Calculated properties

DFT-LDA predicts that Cs4Zn2SnSi (cesium zinc tin silicide) (space group Amm2) has a unit cell volume of 593.2 Å³ and a number of atoms in the cell of 16.
r2SCAN+SOC gives Ti2AlC MAX phase a unit cell volume (Z = 2) of 110.9 Å³.
GGA-PBEsol gives TiVC2 (titanium vanadium carbide) (space group Pmmn) a unit cell volume (Z = 2) of 74.16 Å³ and a volume per atom of 9.270 Å³.
GGA-PBE predicts that NaGd2F7 (sodium gadolinium fluoride) (space group P21) has a unit cell volume of 277.6 Å³ and a number of formula units Z of 2.
r²SCAN gives FePd6Pt intermetallic (space group P4/mmm) a unit cell volume of 117.8 Å³, a number of atoms in the cell of 8 and a volume per atom of 14.72 Å³.
r²SCAN predicts that YPt3Cu6Au3 intermetallic (space group Imm2) has a unit cell volume (26 atoms) of 387.1 Å³ and a volume per atom of 14.89 Å³.
r²SCAN gives SnZn4Te5 (tin zinc telluride) (space group Imm2) a unit cell volume of 626.7 Å³, a number of atoms in the cell of 20 and a volume per atom of 31.33 Å³.
HSE predicts that Ni2AlGe (nickel aluminum germanide) (space group P4/mmm) has a unit cell volume (Z = 1) of 47.51 Å³ and a volume per atom of 11.88 Å³.